First-principles data

Compound, Symmetry, Method, Result
TaTmSr2O6, "P21/c, no. 14", r2SCAN, number of electrons in occupied 5d states per Tm atom 1.3; occupied Tm 5d band centre relative to the VBM -2.24 eV; number of electrons in occupied 5d states per Ta atom 2.4; occupied Ta 5d band centre relative to the VBM -3.11 eV; number of electrons in occupied 2p states per O atom 5.1; occupied O 2p band centre relative to the VBM -1.58 eV
C18H14HgN4S2, "P-1, no. 2", r2SCAN+rVV10, number of electrons in occupied 5d states per Hg atom 9.9; occupied Hg 5d band centre relative to the VBM -5.85 eV; number of electrons in occupied 2p states per C atom 2.8; occupied C 2p band centre relative to the VBM -4.96 eV; number of electrons in occupied 2p states per N atom 3.6; occupied N 2p band centre relative to the VBM -5.20 eV
BaPd4Bi2, I4/mcm, r2SCAN, number of electrons in occupied 6p states per Bi atom 3.5; occupied Bi 6p band center relative to the Fermi level -3.37 eV
Ca3Mg9Rh2, Immm, r2SCAN, number of electrons in occupied 4d states per Rh atom 9.0; occupied Rh 4d band center relative to the Fermi level -1.96 eV
SrAg3In2, P63/mmc, r2SCAN, number of electrons in occupied 4d states per Ag atom 9.8; occupied Ag 4d band center relative to the Fermi level -5.09 eV; number of electrons in occupied 5s states per In atom 1.5; occupied In 5s band center relative to the Fermi level -5.54 eV; number of electrons in occupied 5p states per In atom 2.6; occupied In 5p band center relative to the Fermi level -2.37 eV
Mg3BN3, P4/mmm, r2SCAN, number of electrons in occupied 2p states per B atom 1.5; occupied B 2p band centre relative to the VBM -5.99 eV; number of electrons in occupied 2p states per N atom 4.7; occupied N 2p band centre relative to the VBM -4.04 eV
VCs2Cl4F2, "C2/m, no. 12", r2SCAN+U+rVV10, number of electrons in occupied 5p states per Cs atom 6.0; occupied Cs 5p band centre relative to the VBM -6.18 eV; number of electrons in occupied 3d states per V atom 3.0; occupied V 3d band centre relative to the VBM -2.92 eV; number of electrons in occupied 3p states per Cl atom 5.6; occupied Cl 3p band centre relative to the VBM -1.44 eV
In6ICl5, "C2/m, no. 12", r2SCAN+rVV10, number of electrons in occupied 5s states per In atom 1.8; occupied In 5s band centre relative to the VBM -3.30 eV; number of electrons in occupied 5p states per In atom 0.9; number of electrons in occupied 5p states per I atom 5.2; occupied I 5p band centre relative to the VBM -2.94 eV; number of electrons in occupied 3p states per Cl atom 5.4
Ca5Ge3H, "I4/mcm, no. 140", r2SCAN, number of electrons in occupied 4s states per Ge atom 1.7; occupied Ge 4s band center relative to the Fermi level -7.61 eV; number of electrons in occupied 4p states per Ge atom 4.1; occupied Ge 4p band center relative to the Fermi level -1.34 eV; number of electrons in occupied 1s states per H atom 1.6; occupied H 1s band center relative to the Fermi level -4.00 eV
KLuCoO3, Cmcm, r2SCAN+U, number of electrons in occupied 3d states per Co atom 7.2; occupied Co 3d band centre relative to the VBM -3.30 eV; number of electrons in occupied 2p states per O atom 5.1; occupied O 2p band centre relative to the VBM -2.83 eV
GaTa4C2, "Cmcm, no. 63", r2SCAN, number of electrons in occupied 2p states per C atom 3.3; occupied C 2p band center relative to the Fermi level -4.90 eV
Sn3P2Se6, "P-3, no. 147", r2SCAN+rVV10, number of electrons in occupied 5s states per Sn atom 1.9; occupied Sn 5s band center relative to the Fermi level -6.74 eV; number of electrons in occupied 5p states per Sn atom 1.7; number of electrons in occupied 3p states per P atom 3.0; number of electrons in occupied 4p states per Se atom 4.4; occupied Se 4p band center relative to the Fermi level -4.03 eV
Al2Au4CuLa, "R-3m, no. 166", r2SCAN, number of electrons in occupied 5d states per Au atom 9.6; occupied Au 5d band center relative to the Fermi level -5.31 eV; number of electrons in occupied 3p states per Al atom 2.5; occupied Al 3p band center relative to the Fermi level -3.83 eV
La4AsPTe2, P2/m, r2SCAN+rVV10, number of electrons in occupied 5d states per La atom 2.0; number of electrons in occupied 4f states per La atom 0.2; occupied La 4f band center relative to the Fermi level -2.26 eV; number of electrons in occupied 4s states per As atom 1.5; occupied As 4s band center relative to the Fermi level -10.54 eV; number of electrons in occupied 4p states per As atom 3.7
Co6ErGe6, "P6/mmm, no. 191", r2SCAN, number of electrons in occupied 4p states per Ge atom 2.9; occupied Ge 4p band center relative to the Fermi level -4.21 eV
AuPt2Mg, "P4/mmm, no. 123", r2SCAN, number of electrons in occupied 5d states per Pt atom 9.2; occupied Pt 5d band center relative to the Fermi level -2.72 eV; number of electrons in occupied 5d states per Au atom 9.7; occupied Au 5d band center relative to the Fermi level -4.56 eV